Computed values

## Ni$_2$CuGa (Pmmn)
r2SCAN results
C$_{abs}$/V of a small sphere in water (400–700 nm): 22 μm²/μm³
C$_{abs}$/V of a small sphere in water (700–1350 nm): 5.7 μm²/μm³

## monoclinic Cs2AcBiS4 (P2/m)
r²SCAN with spin–orbit coupling results
SOC-induced valence-band spin splitting: 0.00 meV
spin-splitting parameter α of the valence band: 0.00 eV Å
energy separation of the spin-split conduction bands: 0.00 meV
conduction band spin splitting parameter α$_c$: 0.00 eV Å

## NaInGa$_2$Cl$_8$ (P$\bar{3}$)
r²SCAN+rVV10 results
conduction-band density-of-states effective mass: 1.4 m₀
effective density of states at the conduction band edge at room temperature: 4.3e+19 per cm³
splitting between the lowest and second-lowest conduction bands: 0.28 eV
effective hole mass: 5.3 m₀
valence-band density-of-states effective mass: 15 m₀
valence band effective density of states N$_v$ at room temperature: 1.5e+21 per cm³

## Hf$_3$N$_4$ (C2/m), (001) in-plane biaxial strain of -2.25%, no out-of-plane cell relaxation
r2SCAN results
remark: doubtful
static relative permittivity: 35.2
lab value: Hf3N4 (amorphous): static permittivity 30 (film, grown by atomic layer deposition)

## NaSbSe$_2$ (R$\bar{3}$m)
PBEsol+SOC results
calculated band-gap energy: 0.53 eV
lab value: NaSbSe2 (Fm-3m): band gap 1.3 eV (298 K, approximate)

## Au$_2$HgSiS$_3$Se (Cm), fixed Ag$_2$HgSiS$_3$Se cell
PBEsol results
Debye temperature derived from elastic moduli: 136.7 K

## zinc-blende AlAs (F-43m)
HSE06+D3 results
ΔE$_f$: -0.55 eV/atom
lab value: formation enthalpy -29 kcal/mol

## LaOS(110) on InN(10$\bar{1}$0)
r²SCAN+rVV10 with HSE06 band edges results
valence band offset of LaOS with respect to InN: 0.653 eV
conduction band offset of LaOS with respect to InN: 2.48 eV

## CoNiAgAl$_3$ (P4mm)
HSE06 results
net spin moment: 0.14 Bohr magnetons per atom

## C$_{16}$H$_{28}$CoN$_2$O$_8$ (P$\bar{1}$)
r²SCAN+rVV10 results
ΔE$_{hull}$: 199 meV/atom
cohesive energy (E$_{coh}$): 4.47 eV/atom
ρ: 1.70 g/cm^3

## HfZrSnSe$_6$ (R3)
HSE06+D3 results
V/N: 26.4 A^3/atom

## Zn$_3$Ga$_2$Sn (C2/m)
r2SCAN results
ΔE$_f$: 0.10 eV/atom

## AgCuIn$_2$Te$_2$Se$_2$ (C2)
r²SCAN+rVV10 results
Pugh ratio (K/G): 3.13
longitudinal sound velocity v$_L$: 3.58 km s⁻¹
transverse wave speed c$_T$: 1.69 km s⁻¹
mean sound velocity v$_m$: 1.91 km s⁻¹
θ$_{Debye}$: 185 K
minimum lattice contribution to the thermal conductivity: 0.41 W/(m K)

## CaB2S4 (Pbcn), at 300 K
r2SCAN results
3rd-order/2nd-order force ratio in percent for thermal displacements with classical statistics: 16

## R-3m RbSmS2(10-14) on R-3m CdCN2(01-12)
r²SCAN+rVV10 results
W$_{sep}$: 0.563 J/m²
minimum distance across the interface d$_{min}$: 2.46 angstrom
interface dipole: -0.242 eV

## Zn$_2$Al$_2$PN$_5$ (Cc)
r²SCAN+rVV10 results
V/N: 10.3 A^3/atom

## Cu$_5$Mn$_2$O$_{10}$ (P$\bar{1}$)
r²SCAN+U results
electron effective mass: 7.40 m₀

## Tb$_2$FeCo$_2$ (Cmce)
r2SCAN results
G-modulus: 21 GPa
elastic modulus: 59 GPa

## RbPb2CeBr8 (P2/m)
r²SCAN+U shifted to the HSE06 gap results
n(0): 1.83
electronic dielectric constant: 3.34
refractive index at a wavelength of 589 nm: 1.87
static electronic birefringence: 0.056
double refraction for 589 nm light: 0.061
Abbe no.: 28

## Al$_{3.5}$Fe$_{0.5}$C$_3$ (R$\bar{3}$m), random solid solution
r2SCAN results
V/N: 11.5 A^3/atom

## NiIr4 (R-3m)
r2SCAN results
K$_0$: 335 GPa

## Ba8Bi10O27 (R-3)
r2SCAN results
Ba-5d N(E$_F$) per eV per Ba atom: 0.003
Bi-6s N(E$_F$) per eV per Bi atom: 0.072
Bi-6p N(E$_F$) per eV per Bi atom: 0.020
O-2p N(E$_F$) per eV per O atom: 0.063

## Y$_6$Ru$_5$Au (Immm)
r2SCAN results
DOS(E$_F$): 0.51 per eV per atom

## Na$_2$P$_2$S$_6$ (P2$_1$/m), holes
HSE06 with spin–orbit coupling results
S (900 K, doping 1e+18 cm⁻³): 802 μV K⁻¹
S (900 K, doping 1e+19 cm⁻³): 604 μV K⁻¹
S (900 K, doping 1e+20 cm⁻³): 406 μV K⁻¹
S (900 K, doping 1e+21 cm⁻³): 209 μV K⁻¹